Crystal; Symmetry; Method; Remark; Result
CNGS (calcium niobium gallium silicate); -; DFT (r2SCAN); -; "unit-cell volume 282.7 Å³; number of atoms in the cell 23"
ScPd3O4; #223; DFT (r2SCAN); -; "unit cell volume 189.1 Å³; number of atoms in the cell 16"
AlGaTi2; #65; DFT-PBEsol; -; "unit cell volume 124.0 Å³; number of formula units Z 2"
rock-salt NaCl; #225; DFT (r2SCAN); -; "unit-cell volume (Z = 4) 176.0 Å³; volume per atom 22.00 Å³"
L21 AlMnPd2; -; DFT (r2SCAN); -; "unit cell volume 232.6 Å³; number of formula units Z 4"
Mn3CoCuO6; #167; PBE+U; -; cell volume V (hexagonal axes, 66 atoms) 774.8 Å³
FeNa2TeO6; #146; r2SCAN+U; -; "volume of the conventional unit cell (hexagonal axes) 356.1 Å³; number of atoms in the cell 30; volume per atom 11.87 Å³"
spinel CaY2S4; -; DFT-PBE; -; "unit-cell volume (Z = 8) 1523 Å³; volume per atom 27.19 Å³"
SnGePAs; #160; PET-OMat-S (machine-learned potential); -; "volume of the unit cell (hexagonal axes) 309.6 Å³; number of formula units Z 3"
Ag2BaS2; #139; hybrid DFT (HSE06); -; cell volume (Z = 2) 228.2 Å³
CsAs3O8; C2/c; DFT (r2SCAN); -; "volume of the unit cell (48 atoms) 707.5 Å³; volume per atom 14.74 Å³"
Cr3B4; #71; BLYP; -; unit cell volume (14 atoms) 115.2 Å³
PtV5; #65; hybrid DFT (HSE06); -; unit cell volume (12 atoms) 159.0 Å³
TiZrBa2O6; #25; DFT-PBE; -; unit cell volume (10 atoms) 142.6 Å³
Pb3SnS8; #89; DFT (r2SCAN); -; "cell volume V 282.3 Å³; number of formula units Z 1"
MgAs4; P41212; DFT (r2SCAN); -; unit cell volume (Z = 4) 469.6 Å³
Mg3BaTe4; #123; DFT-PBEsol; -; unit-cell volume (8 atoms) 245.4 Å³
WVTa2C2; #156; revPBE; -; unit cell volume (Z = 1) 78.39 Å³
InAlN2; P3m1; DFT-PBE; -; "unit cell volume 53.54 Å³; number of formula units Z 1; volume per atom 13.39 Å³"
V2NiMnO7; #5; DFT-PBE; not the ground state; "volume of the unit cell 269.5 Å³; number of formula units Z 2"
cubic yttrium sesquioxide; -; DFT (r2SCAN); -; unit cell volume (Z = 16) 1194 Å³
MoHfSb4; #8; DFT-PBEsol; -; "volume of the conventional unit cell 268.7 Å³; number of formula units Z 2; volume per atom 22.39 Å³"
Mg4CaSi2; #136; DFT (r2SCAN); -; "conventional cell volume 302.7 Å³; number of atoms in the cell 14"
AgMg(SO4)2; C2/m; DFT (r2SCAN); -; "cell volume V 294.5 Å³; number of formula units Z 2"